PBE run on InAuPdSb [F-43m] finished: volume of the unit cell (16 atoms) = 338.2 Å³, volume per atom = 21.14 Å³
vdW-DF-cx run on boron nitride [#187] finished: volume of the unit cell = 34.20 Å³, number of atoms in the cell = 4, volume per atom = 8.551 Å³
r2SCAN run on Nb4InGaC2 [P-6m2] finished: volume of the unit cell = 121.1 Å³, number of formula units Z = 1, volume per atom = 15.14 Å³
r2SCAN run on Li3GdSb2 [#164] finished: volume of the unit cell (Z = 1) = 129.8 Å³
r²SCAN+U run on Ni3Ti3Te2O16 [#8] finished: volume of the unit cell = 550.1 Å³, number of atoms in the cell = 48
SevenNet-0 (machine-learned potential) run on BaSrIn2O5 [Cc] finished: volume of the unit cell (36 atoms) = 609.6 Å³, volume per atom = 16.93 Å³
GAM run on TaNbAs4 [#8] finished: volume of the unit cell = 215.2 Å³, number of formula units Z = 2
PBEsol run on Ba2AgAl [#160] finished: volume of the unit cell (hexagonal axes) = 479.9 Å³, number of atoms in the cell = 12
r2SCAN run on K3B9C19N4 [#187] finished: volume of the unit cell (Z = 1) = 485.4 Å³
PET-OMAD-S (machine-learned potential) run on Ga2AsSb [#156] finished: volume of the unit cell = 204.5 Å³, number of formula units Z = 2
r²SCAN+rVV10 run on Ba2MgGe2 [P4/mbm] finished: volume of the unit cell = 306.3 Å³, number of formula units Z = 2
r²SCAN+D3(BJ)-ATM+SOC run on Rh7Ag [Fm-3m] finished: volume of the unit cell (Z = 4) = 448.7 Å³
r2SCAN run on ScAl2B6 [P6/mmm] finished: volume of the unit cell = 80.37 Å³, number of atoms in the cell = 9
r²SCAN+U run on NaCeMoO4 [Imma] finished: volume of the unit cell = 418.6 Å³, number of atoms in the cell = 28, volume per atom = 14.95 Å³
r2SCAN run on V10FeAl [#164] finished: volume of the unit cell = 160.6 Å³, number of formula units Z = 1
r2SCAN run on NiRhSn4 [#123] finished: volume of the unit cell = 123.7 Å³, number of atoms in the cell = 6, volume per atom = 20.61 Å³
GFN1-xTB (tight binding) run on TiVC2 [#123] finished: volume of the unit cell = 36.03 Å³, number of formula units Z = 1
RPBE run on thortveitite-type manganese(II) pyrophosphate [#12] finished: volume of the unit cell = 270.2 Å³, number of atoms in the cell = 22
HSE06 run on Sr2PdPtGe6 [#38] finished: volume of the unit cell = 411.7 Å³, number of atoms in the cell = 20, volume per atom = 20.58 Å³
rSCAN run on Pd2Ga [#189] finished: volume of the unit cell (Z = 3) = 132.4 Å³
Vashishta (force field) run on 21H-silicon carbide finished: volume of the unit cell = 433.3 Å³, number of atoms in the cell = 42
r2SCAN run on Pb2SnMg2Se5 [#107] finished: volume of the unit cell = 523.1 Å³, number of atoms in the cell = 20
PBE run on CoHfO3 [R-3] finished: volume of the unit cell (hexagonal axes, 30 atoms) = 351.3 Å³
optB86b-vdW run on K2HgI2F2 [#139] finished: volume of the unit cell = 390.3 Å³, number of formula units Z = 2